First-principles data

[PBE+U] strontium copper chromium oxide SrCu3Cr4O12 (Im-3, No. 204) (remark: other calculations of this phase find no net moment): total magnetization per formula unit = 5.0 μB
[HISS] intermetallic CuFe2CoNi (P4mm, No. 99) (remark: another spin order may be lower): total magnetization per formula unit = 8.56 μB
[r2SCAN] dysprosium thulium sulfide Dy6TmS8 (Fm-3m, No. 225) (remark: 4f moments left out): total magnetization per formula unit = 0.00 μB
[r2SCAN+rVV10] lithium indium telluride Li5InTe4 (P-42m, No. 111): total magnetization per formula unit = 0.00 μB
[PBEsol] L12 ytterbium trialuminide: total magnetization per formula unit = 0.00 μB
[r2SCAN] Fe2GeSi (P-6m2, No. 187) (remark: another spin order may be lower): total magnetization per formula unit = 3.50 μB
[PBEsol] calcium gallium nitride CaGaN (P4/nmm, No. 129): total magnetization per formula unit = 0.00 μB
[PBEsol+SOC] BiFeO3 (bismuth iron oxide) (R-3c, No. 167) (remark: other calculations of this phase find no net moment): total magnetization per formula unit = 3.81 μB
[PBEsol] calcium palladium antimonide Ca2Pd2Sb (Immm, No. 71): total magnetization per formula unit = 0.00 μB
[PBEsol] FeCoPd3 (R3m) (remark: another spin order may be lower): total magnetization per formula unit = 5.79 μB
[HSE06] cadmium hafnium fluoride CdHfF6 (Fm-3m, No. 225): total magnetization per formula unit = 0.00 μB
[PBEsol] CaAc3 (P63/mmc): total magnetization per formula unit = 0.00 μB
[r2SCAN] BeInAlS4 (Pnma): total magnetization per formula unit = 0.00 μB
[r2SCAN] AgCuNiSnO4 (P2/m, No. 10): total magnetization per formula unit = 0.00 μB
[r2SCAN+U] PbCoHBP2O9 (P-1): total magnetization per formula unit = 0.00 μB
[r2SCAN+rVV10] Ti3PtP2 (Pm) (remark: the magnetic order is undecided): total magnetization per formula unit = 0.01 μB
[r2SCAN+rVV10] AsS (Ccc2): total magnetization per formula unit = 0.00 μB
[PBEsol] intermetallic Mn2Cu3Ni3 (P-4m2, No. 115) (remark: another spin order may be lower): total magnetization per formula unit = 9.16 μB
[PBE] intermetallic Zr9V4Ni (P63/mmc, No. 194): total magnetization per formula unit = 0.00 μB
[PBE] cubic perovskite strontium ferrate(IV) (Pm-3m, No. 221): total magnetization per formula unit = 3.38 μB
[r2SCAN+U] manganese tungsten chloride MnWCl5 (P2, No. 3): total magnetization per formula unit = 0.00 μB
[r2SCAN+rVV10] CsLa7Al4Ge4As2Te2 (R-3m, No. 166): total magnetization per formula unit = 0.00 μB
[r2SCAN+D4] P8O15 (R3, No. 146): total magnetization per formula unit = 0.00 μB
[HSE06] intermetallic MnIr3 (P4/mmm, No. 123) (remark: not the ground state): total magnetization per formula unit = 0.05 μB